First-principles data

According to r2SCAN+rVV10, trigonal Y2CuO2Cl3 (P3m1) has a cell volume V of 155.5 Å³ and a number of atoms in the cell of 8. At the LDA level, trigonal tin dioxide (SnO2) (P-3m1) shows a cell volume V (3 atoms) of 38.64 Å³. According to r2SCAN, tetragonal Mn5As2Se2 (P-4m2) has a cell volume V (9 atoms) of 202.5 Å³. At the r2SCAN+rVV10 level, BiInSe2 (P-3m1) shows a cell volume V of 231.6 Å³, a number of atoms in the cell of 8 and a volume per atom of 28.95 Å³. At the r2SCAN level, tetragonal lithium neodymium copper oxide LiNdCu2O4 (P4/mmm) shows a cell volume V (Z = 1) of 99.60 Å³. According to PET-MAD-S 1.6 (machine-learned potential), monoclinic In2B3N5 (C2) has a cell volume V (Z = 2) of 185.3 Å³. At the r2SCAN+D4 level, tetragonal lanthanum oxytelluride (La2O2Te) (I4/mmm) shows a cell volume V (Z = 2) of 222.2 Å³. According to r2SCAN, monoclinic sodium nickel oxide NaNi2O4 (P2/m) has a cell volume V of 75.88 Å³ and a number of atoms in the cell of 7. At the OFR2 level, tetragonal AuCuHgSiS4 (I-4) shows a cell volume V of 324.4 Å³ and a number of atoms in the cell of 16. At the r2SCAN level, orthorhombic strontium vanadium oxide Sr4V4O11 (Cmmm) shows a cell volume V of 458.3 Å³ and a number of atoms in the cell of 38. According to PBEsol, Mg3Zn2S2Te3 (Imm2) has a cell volume V (20 atoms) of 535.4 Å³. According to rev-vdW-DF2, tetragonal ordered Ba0.8Ca0.2Te (I4/mmm) has a cell volume V of 827.8 Å³, a number of atoms in the cell of 20 and a volume per atom of 41.39 Å³.